Computed values

RhPtAl2 (space group P4/mmm); r²SCAN; ω_p ∥ c 9.230 eV; directionally averaged resistivity–mean free path product 11.47 10⁻¹⁶ Ω m²; basal-plane ρλ 19.20 10⁻¹⁶ Ω m²; ρ_0λ along c 6.355 10⁻¹⁶ Ω m²; Hill-averaged Poisson ratio 0.312; longitudinal sound velocity v_l (polycrystalline) 5.592 km s⁻¹